{"formula": "ThAgPO", "sg": "P4/nmm", "case": "elements: metals", "xc": "DFT-r2SCAN", "energy of the cheapest swap of two unlike atoms [eV]": 5.91}
{"formula": "CoNi₄", "sg": "I4/m", "case": "elements: metals", "xc": "DFT-r2SCAN", "energy of the cheapest swap of two unlike atoms [eV]": -0.09}
{"formula": "Zr3Si2", "sg": "P4/mbm", "case": "elements: metals", "xc": "DFT-r2SCAN", "energy of the cheapest swap of two unlike atoms [eV]": 4.99}
{"formula": "Mn₂Co₃Al", "sg": "Cmmm", "xc": "DFT-r2SCAN", "energy of the cheapest swap of two unlike atoms [eV]": 0.15}
{"formula": "monoclinic Pt₃Si", "xc": "DFT-r2SCAN", "energy of the cheapest swap of two unlike atoms [eV]": 1.89}
{"formula": "LiMgTiTaO₆", "sg": "R3", "case": "elements: metals", "xc": "DFT-r2SCAN", "energy of the cheapest swap of two unlike atoms [eV]": -0.01}
{"formula": "β-HfB₂O₅", "xc": "DFT-r2SCAN", "energy of the cheapest swap of two unlike atoms [eV]": 6.02}